Ga2Al3P3Sb2 (space group Imm2), neutral Ga(P) (next to 4 Al), 30-atom cell, from the pure elements
functional: DFT (PBEsol)
remark: doubtful: it relaxed to a cell whose proportions differ from the given one's by over 8%
E_form: 2.6 eV

CdCrF6 (space group R-3), neutral H interstitial, 32-atom cell, from the pure elements
functional: DFT (r2SCAN)
remark: doubtful
E_form: -1.4 eV

YSc2Zn (space group P4mm), neutral H(i), 32-atom cell, from the pure elements
functional: BEEF-vdW
remark: doubtful: it includes the strain energy of another functional's geometry
E_form: -0.9 eV

Y3Fe4Si4 (space group I-43m), neutral Y(Fe), 33-atom cell, from the pure elements
functional: r2SCAN+rVV10
E_form: 2.9 eV

dimanganese nitride (space group P-31m), neutral V(Mn), 27-atom cell, Mn-rich
functional: DFT (PBEsol)
E_form: 1.0 eV

Ga2PAs (space group P1), neutral V(As) (site 1 of 4), 32-atom cell, from the pure elements
functional: MACE-MPA-0 (machine-learned potential)
E_form: 2.7 eV

Ge5Si9C2 (space group Pmm2), neutral Cu(i), 32-atom cell, from the pure elements
functional: DFT (PBEsol)
E_form: 1.4 eV

Ag14SnGe (space group Amm2), neutral O interstitial, 32-atom cell, from the pure elements
functional: DFT (PBEsol)
E_form: -0.4 eV